Simulation summary

SrPb4O5 (space group C2/m, No. 12); HSE06 hybrid DFT; calculated direct band gap 1.244 eV
ordered Mg0.25Zn0.25Cd0.5Te (space group Cm, No. 8), biaxially strained by +3% in the (010) plane, cell otherwise fixed; DFT (PBEsol); lowest Γ-point phonon frequency excluding acoustic modes (imaginary reported as negative) 34.30 cm-1
Ca2MgGeN (space group P4/mmm, No. 123); r2SCAN meta-GGA; nearest-neighbour Mg–N distance 2.03 angstrom; nearest-neighbour Ca–N distance 2.46 angstrom; nearest-neighbour Ca–Ge distance 3.19 angstrom
Na2MgPb (space group P63/mmc, No. 194), electrons; HSE06+SOC; peak relaxation-time-normalized power factor at 300 K 11 ×10¹⁰ W/(m K² s); peak relaxation-time-normalized power factor at 600 K 33 ×10¹⁰ W/(m K² s); peak relaxation-time-normalized power factor at 900 K 59 ×10¹⁰ W/(m K² s)
chromium disulfide (space group Fd-3m, No. 227); r2SCAN+SOC; orbital moment μ_L of Cr for spins parallel to the a axis -0.027 Bohr magnetons
P-1 In4Sn3O12(001) on Fm-3m Li3Sb(111); r2SCAN+rVV10; ideal work of separation (W_sep) 1.94 J/m^2; closest atomic contact across the interface 1.81 angstrom
FeCoHfSi2 (space group I-4m2, No. 119), neutral Co-on-Fe antisite, relative to the pure elements, supercell of 25 atoms; DFT (PBEsol); defect formation enthalpy ΔH_f -0.3 eV
TlAgSn2Cl6 (space group P1); r2SCAN+rVV10; mean Bader charge on thallium atoms 0.76 e; mean Bader charge on silver atoms 0.62 e; mean Bader charge on tin atoms 1.29 e; mean Bader charge on chlorine atoms -0.66 e
V3P6O20 (space group C2221); r2SCAN+U; E_VBM − E_VBM(opposite spin) 1.96 eV; energy of the other spin channel's band edge above the conduction band minimum 0.91 eV
CuAsS2 (space group Pnma, No. 62), electrons; HSE06+SOC; S (900 K, doping 1e+18 cm⁻³) -649 μV/K; S (900 K, doping 1e+19 cm⁻³) -483 μV/K; S (900 K, doping 1e+20 cm⁻³) -284 μV/K; S (900 K, doping 1e+21 cm⁻³) -79 μV/K
Ba2P2TeO9 (space group P-1, No. 2), (001) surface plane, O termination above Ba; r2SCAN meta-GGA; surface energy γ 0.7 J/m^2
K3Na6As2P (space group Immm, No. 71); DFT (PBEsol); lowest Γ-point phonon frequency excluding acoustic modes (imaginary reported as negative) 48.41 cm-1